First-principles data

Within r2SCAN+U, AtBiNiO₆ [P3̄1c, No. 163] is found to have an O quadrupolar coupling constant CQ (absolute value) of 8.47 MHz and a highest zero-field quadrupole resonance frequency of the O nuclei of 2.38 MHz.

CuGa₄Ni [I4/mcm, No. 140] was studied in DFT (r2SCAN), where its Cu quadrupolar coupling constant CQ (absolute value) equals 24.4 MHz, its highest zero-field quadrupole resonance frequency of the Cu nuclei equals 12.2 MHz, its EFG Vzz (Ga) equals -4.73 ×10²¹ V/m², its asymmetry parameter of the electric field gradient at Ga equals 0.97, its Ga quadrupolar coupling constant CQ (absolute value) equals 19.6 MHz and its highest zero-field quadrupole resonance frequency of the Ga nuclei equals 11.2 MHz.

Cl₆MgNaNp [P3̄1c, No. 163] was studied in r2SCAN+U, where its Mg quadrupolar coupling constant CQ (absolute value) equals 0.195 MHz, its highest zero-field quadrupole resonance frequency of the Mg nuclei equals 0.059 MHz, its EFG Vzz (Cl) equals -5.17 ×10²¹ V/m², its asymmetry parameter of the electric field gradient at Cl equals 0.35, its Cl quadrupolar coupling constant CQ (absolute value) equals 10.2 MHz and its highest zero-field quadrupole resonance frequency of the Cl nuclei equals 5.21 MHz.

Within DFT (r2SCAN), BeHV [Cmcm, No. 63] is found to have a Be quadrupolar coupling constant CQ (absolute value) of 0.125 MHz, a highest zero-field quadrupole resonance frequency of the Be nuclei of 0.069 MHz, an EFG Vzz (H) of 0.32 ×10²¹ V/m², an asymmetry parameter of the electric field gradient at H of 0.91, a H quadrupolar coupling constant CQ (absolute value) of 0.022 MHz and a highest zero-field quadrupole resonance frequency of the H nuclei of 0.022 MHz.

AlLaY₄ [P4/mmm, No. 123] was studied in DFT (r2SCAN), where its Al quadrupolar coupling constant CQ (absolute value) equals 4.39 MHz and its highest zero-field quadrupole resonance frequency of the Al nuclei equals 1.31 MHz.

Within DFT (r2SCAN), Ta2MnFeIr2Zn2 [P-4m2] is found to have a Mn quadrupolar coupling constant CQ (absolute value) of 9.07 MHz, a highest zero-field quadrupole resonance frequency of the Mn nuclei of 2.72 MHz, an EFG Vzz (Fe) of 0.14 ×10²¹ V/m², an asymmetry parameter of the electric field gradient at Fe of 0.00, an EFG Vzz (Zn) of -0.59 ×10²¹ V/m² and an asymmetry parameter of the electric field gradient at Zn of 0.29.

LaYPdGa [Amm2] was studied in DFT (r2SCAN), where its Ga quadrupolar coupling constant CQ (absolute value) equals 5.70 MHz and its highest zero-field quadrupole resonance frequency of the Ga nuclei equals 3.10 MHz.

Within DFT (r2SCAN), Sr2Pd6SiB [R-3m] is found to have a B quadrupolar coupling constant CQ (absolute value) of 0.123 MHz and a highest zero-field quadrupole resonance frequency of the B nuclei of 0.062 MHz.

Within DFT (r2SCAN), Ca₂Ge₃Pt₄Sb [P4̄m2, No. 115] is found to have a Sb quadrupolar coupling constant CQ (absolute value) of 190 MHz and a highest zero-field quadrupole resonance frequency of the Sb nuclei of 56.9 MHz.

Within DFT (r2SCAN), EuNaO₄V [Cmcm, No. 63] is found to have a Eu quadrupolar coupling constant CQ (absolute value) of 136 MHz, a highest zero-field quadrupole resonance frequency of the Eu nuclei of 40.6 MHz, an EFG Vzz (V) of 1.36 ×10²¹ V/m², an asymmetry parameter of the electric field gradient at V of 0.58, a V quadrupolar coupling constant CQ (absolute value) of 1.71 MHz and a highest zero-field quadrupole resonance frequency of the V nuclei of 0.353 MHz.

NNiZr₃ [Cmcm, No. 63] was studied in DFT (r2SCAN), where its N quadrupolar coupling constant CQ (absolute value) equals 0.213 MHz and its highest zero-field quadrupole resonance frequency of the N nuclei equals 0.201 MHz.

Within r2SCAN+U, CsO₈S₂V [P3̄, No. 147] is found to have a V quadrupolar coupling constant CQ (absolute value) of 9.49 MHz, a highest zero-field quadrupole resonance frequency of the V nuclei of 2.03 MHz, an EFG Vzz (S) of -2.84 ×10²¹ V/m², an asymmetry parameter of the electric field gradient at S of 0.00, a S quadrupolar coupling constant CQ (absolute value) of 4.77 MHz and a highest zero-field quadrupole resonance frequency of the S nuclei of 2.39 MHz.

NiPdGe [P-62m] was studied in DFT (r2SCAN), where its Pd quadrupolar coupling constant CQ (absolute value) equals 47.7 MHz and its highest zero-field quadrupole resonance frequency of the Pd nuclei equals 13.0 MHz.

AgF₈Na₂Rb [P1̄, No. 2] was studied in DFT (r2SCAN), where its Na quadrupolar coupling constant CQ (absolute value) equals 2.47 MHz, its highest zero-field quadrupole resonance frequency of the Na nuclei equals 1.26 MHz, its EFG Vzz (Ag) equals -17.9 ×10²¹ V/m² and its asymmetry parameter of the electric field gradient at Ag equals 0.10.

Within r2SCAN+U, CoMg₃₀NbO₃₂ [P4/mmm, No. 123] is found to have a Nb quadrupolar coupling constant CQ (absolute value) of 69.2 MHz and a highest zero-field quadrupole resonance frequency of the Nb nuclei of 11.5 MHz.

Within DFT (r2SCAN), Ca₂Ni₉Sr [R3̄m, No. 166] is found to have a Ca quadrupolar coupling constant CQ (absolute value) of 0.282 MHz and a highest zero-field quadrupole resonance frequency of the Ca nuclei of 0.060 MHz.